Calculated properties

| Formula | Symmetry | experiment | Theory | Result |
|---|---|---|---|---|
| nickel niobate (NiNb₂O₆) | P321 | NiNb2O6 (columbite-type orthorhombic, Pbcn): band gap = 2.2 eV | hybrid DFT (HSE06) | calculated least direct gap 3.97 eV |
| KCuTiBr₆ | C2 | - | hybrid DFT (HSE06) | calculated least direct gap 1.87 eV; calculated band gap with spin-orbit coupling 1.81 eV |
| Cu₃TiTe₃I | R3m | - | hybrid DFT (HSE06) | calculated least direct gap 2.05 eV |
| Rb₂TaBr₄Cl₂ | C2/m | - | hybrid DFT (HSE06) | calculated least direct gap 1.56 eV |
| CaZnVF₆ | P3̄1c | - | hybrid DFT (HSE06) | calculated least direct gap 3.10 eV |
| YGe₂Si₆O | R3̄m | - | hybrid DFT (HSE06) | calculated least direct gap 1.81 eV |
| Ag₇Hg(AsO₄)(SO₄)Te₂ | P2₁ | - | DFT (r2SCAN) | calculated least direct gap 0.69 eV |
| NaPbAcCl₆ | P4₂nm | - | r2SCAN+rVV10 | calculated least direct gap 4.91 eV; calculated band gap with spin-orbit coupling 4.02 eV |